Q: What does r²SCAN give for orthorhombic Ga$_{2}$IrSc (Cmcm) (at 3 GPa)?
A: The density of electronic states g(E) within roughly 0.2 eV on either side of the Fermi level is 0.540 states/eV per atom.

Q: What does r²SCAN+SOC give for cubic CdAuSb (F$\bar{4}$3m) (remark: The undoped crystal's own electrons and holes change the coefficient by 10 μV/K or more up to 10²¹ per cm³ at 300 K, up to 10²¹ at 600 K and up to 10²¹ at 900 K, and the second set's often at heavier doping and lower temperature too. Those values hang on the overlap, and on giving electrons and holes the same relaxation time. r2SCAN can close a real gap. HSE06 gives these bands no gap)?
A: The intrinsic conductivity normalised by the relaxation time τ at room temperature is 400 ×10¹⁸ per Ω m s, the intrinsic conductivity normalised by the relaxation time τ at 600 K is 400 ×10¹⁸ per Ω m s and the intrinsic conductivity normalised by the relaxation time τ at 900 K is 410 ×10¹⁸ per Ω m s.

Q: What does r²SCAN+D3(BJ) give for orthorhombic SbNO (I2$_{1}$2$_{1}$2$_{1}$)?
A: The theoretical E$_{g}$ is 1.71 eV.

Q: What does SevenNet-0 (machine-learned potential) give for BaCdSbF (P4/nmm) (remark: without LO-TO splitting)?
A: The ω$_{max}$(Γ) is 219 1/cm.

Task: estimate the r²SCAN result for PdAl (R-3) (remark: metallic, and in good metals electrons carry most of the heat).
Answer: Pugh's ratio B/G 2.32, longitudinal elastic wave velocity (v$_{l}$) 5.82 km s⁻¹, v$_{t}$ 3.05 km s⁻¹, average speed of sound 3.41 km s⁻¹, Debye temperature 418 K and minimum lattice thermal conductivity 1.1 W/(m·K)

Task: estimate the r²SCAN result for rhombohedral TaGdC$_{2}$ (R$\bar{3}$m).
Answer: worst-axis resistivity scaling figure of merit ρ$_{0}$ × λ 49.1 ×10⁻¹⁶ Ω m²

Q: What does r²SCAN give for cubic Na$_{6}$Mg$_{2}$C$_{4}$O$_{16}$S (Fd$\bar{3}$)?
A: The band gap pressure coefficient is 54.8 meV/GPa, the theoretical ∂E$_{g}$/∂(ln V) is -3.48 eV, the theoretical logarithmic volume derivative of the minimum direct bandgap is -3.48 eV and the bulk modulus −V(∂P/∂V) is 63.4 GPa.

Task: estimate the r²SCAN result for monoclinic In$_{3}$LaS$_{6}$ (P2$_{1}$/m).
Answer: rms vibrational amplitude of lanthanum along a single axis at T = 0 K 0.036 Å, rms vibrational amplitude of indium along a single axis at T = 0 K 0.042 Å and rms vibrational amplitude of sulfur along a single axis at T = 0 K 0.052 Å

Q: What does r²SCAN give for monoclinic HfEuF$_{7}$ (P2$_{1}$)?
A: The F 2p electron count per atom (filled states) is 5.5 and the centroid of the occupied F 2p PDOS (E$_{VBM}$ = 0) is -2.65 eV.

Q: What does r²SCAN give for tetragonal Pt$_{2}$Sr$_{2}$Ba (P4/mbm)?
A: The imaginary part of the interband dielectric function at 0.5 eV is 30, the imaginary part of the interband dielectric function at 0.75 eV is 26, the imaginary part of the interband dielectric function at 1 eV is 18, the imaginary part of the interband dielectric function at 1.25 eV is 17, the imaginary part of the interband dielectric function at 1.5 eV is 19 and the imaginary part of the interband dielectric function at 2 eV is 12.

Q: What does r²SCAN+rVV10 give for Ba6Pt2NBr3 (C2/m)?
A: The average Bader volume of Ba is 28.6 Å3, the average Bader volume of Pt is 39.9 Å3, the average Bader volume of N is 21.4 Å3 and the average Bader volume of Br is 41.1 Å3.

Q: What does r²SCAN+rVV10 give for amorphous Ge20Sb20Si14Te46 (remark: a learned potential made the glass; its conductivities tend to be high)?
A: The Cahill–Pohl κ$_{min}$ at room temperature is 0.28 W/(m·K), the Cahill-Pohl minimum thermal conductivity at high temperature is 0.28 W/(m·K), the P-wave velocity V$_{P}$ is 2.48 km s⁻¹ and the v$_{T}$ is 1.35 km s⁻¹.

Q: What does r²SCAN give for 3C-SiC(100) contacted by LaGa$_{2}$?
A: The areal energy density of the interface is 1.32 J/m2.

Task: estimate the r²SCAN+rVV10 result for monoclinic La$_{8}$Sb$_{3}$As$_{3}$ (C2).
Answer: average Bader volume of La 25.0 Å3, average Bader volume of Sb 40.0 Å3 and average Bader volume of As 33.7 Å3

Task: estimate the r²SCAN result for the scandium rhodium iridium silicide ScRhIrSi2 (I-4m2).
Answer: real permittivity ε′ at 633 nm 1.2 and optical dielectric constant (imaginary part, 633 nm) 17

Q: What does r²SCAN+rVV10 give for orthorhombic Ba$_{11}$Sb$_{10}$ (Immm)?
A: The orbital-resolved DOS at E$_{F}$ for Ba 5d (eV⁻¹ per Ba atom) is 0.023, the orbital-resolved DOS at E$_{F}$ for Sb 5s (eV⁻¹ per Sb atom) is 0.001 and the orbital-resolved DOS at E$_{F}$ for Sb 5p (eV⁻¹ per Sb atom) is 0.029.